First-principles data

r2SCAN predicts that Hg6CdSb (I4/mmm) has a volume of 27.1 Å³/atom.
HSE06 gives NaInTeSe (P63/mmc) a calculated band gap of 0.64 eV.
r2SCAN gives rhombohedral Li$_3$Ni$_5$Si$_2$ (R-3m) a volume of 10.4 Å³/atom.
r2SCAN gives monoclinic Li$_4$Ni$_3$FeO$_8$ (C2/m) a net magnetic moment of 0.00 μB/atom.
PBEsol predicts that tetragonal NaZnSb (P4/nmm) has a resistivity times mean free path, ρλ (along c) of 398.8 10⁻¹⁶ Ω m².
r2SCAN gives L12 ScAl$_3$ a phonon-limited resistivity at 300 K of 6.3 μΩ cm.
r²SCAN+rVV10 predicts that orthorhombic CrBr$_2$F (Immm) has a net magnetic moment of 0.00 μB/atom.
r²SCAN+rVV10 predicts that monoclinic Li$_3$Bi$_3$Se$_2$S$_4$ (C2/m) has a volume of 22.2 Å³/atom.